Computed values

Q: What does r²SCAN, harmonic give for Zn2InSbO6 (R3)?
A: The r²SCAN maximum phonon frequency ω_max is 708 cm-1, the minimum r2SCAN phonon frequency at cell-doubling zone-boundary points (negative if imaginary) is 82 cm-1, the high-to-low edge ratio of the lowest-lying vibrational band gap at the r2SCAN level (1 if no gap opens) is 1.02, the single-axis r.m.s. atomic displacement √⟨u²⟩ of In at T = 0 K (r2SCAN meta-GGA) is 0.0323 Å, the average vibrational frequency of In (r2SCAN) is 175 cm-1 and the ⟨F⟩_In (r²SCAN) is 266 N/m.

Task: estimate the r²SCAN, harmonic result for HfTaWB2 (Amm2).
Answer: r²SCAN maximum phonon frequency ω_max 654 cm-1, minimum r2SCAN phonon frequency at cell-doubling zone-boundary points (negative if imaginary) 77 cm-1 and ratio of the upper to the lower edge of the first phononic band gap (r2SCAN, 1 if gapless) 2.24